Simulation summary

Q: What does r2SCAN give for the (112) surface of Ca5Hg3 [I4/mcm]?
A: The WF is 2.76 eV.

Task: estimate the r2SCAN result for the (101) surface of Sr3YMg4 [P4/mmm] (ending in half a plane of Y over Mg).
Answer: WF 2.91 eV

Q: What does r2SCAN give for a (1 0 0) slab of BaYCoMnO5 [Pm] (top layer BaYO2, then CoMnO3)?
A: The WF is 1.83 eV.

Q: What does HSE12s give for the (100) face of Ti$_5$In intermetallic [Cmmm] (8.2 Å film)?
A: The WF is 4.04 eV.

Q: What does r2SCAN give for the (001) surface of RhSn2 [Cmce] (ending in Sn over 2 Rh)?
A: The WF is 4.29 eV.

Q: What does PBEsol give for the (010) surface of Mo2SiGe3 [Cm] (4.9 Å film)?
A: The WF is 4.72 eV.

Task: estimate the r2SCAN result for the (110) face of GdAl intermetallic [Pbcm] (outermost layer Gd, subsurface Gd and Gd).
Answer: WF 3.15 eV

Q: What does r2SCAN give for the (105) face of scandium zirconium nitride Sc$_2$ZrN$_3$ [Immm]?
A: The WF is 1.85 eV.

Task: estimate the r2SCAN result for the (100) face of YScPd intermetallic [Pnma] (outermost layer Pd, subsurface Sc).
Answer: WF 3.43 eV

Task: estimate the r2SCAN result for the (103) face of Co$_2$Pd intermetallic [I4/mmm].
Answer: WF 4.79 eV

Task: estimate the r2SCAN result for the (10-10) face of MnFe$_3$ intermetallic [P6$_3$/mmc] (outermost layer MnFe, subsurface 2 Fe).
Answer: WF 4.42 eV

Q: What does r2SCAN give for the (11-20) face of hafnium telluride Hf$_2$Te$_3$ [R-3]?
A: The WF is 4.54 eV.